Simulation summary

HISS predicts that Cd₃STeSe [Cm, No. 8] has a unit cell volume of 702.0 Å³ and a number of formula units Z of 4. r2SCAN+D3(BJ)-ATM gives ScZrZn3 [Cmcm] a unit cell volume (Z = 4) of 351.7 Å³. PBE+D3(BJ) predicts that GaAlN2 [P3m1] has a unit cell volume (12 atoms) of 134.6 Å³ and a volume per atom of 11.22 Å³. BLYP predicts that Cd₄ZnSeS₄ [Cm, No. 8] has a unit cell volume of 528.6 Å³ and a number of formula units Z of 2. PET-OMAD-S (machine-learned potential) predicts that Sr3NBi [P63/mmc] has a unit cell volume of 288.8 Å³, a number of formula units Z of 2 and a volume per atom of 28.88 Å³. GFN1-xTB (tight binding) gives CuPt-ordered In2PAs [R3m] a unit cell volume (hexagonal axes) of 326.8 Å³ and a number of formula units Z of 3. DFT (r2SCAN) predicts that MoRu [Cmmm, No. 65] has a unit cell volume of 117.0 Å³ and a number of formula units Z of 4. DFT (r2SCAN) predicts that RhNbO4 [I41md] has a unit cell volume of 269.0 Å³ and a number of atoms in the cell of 24.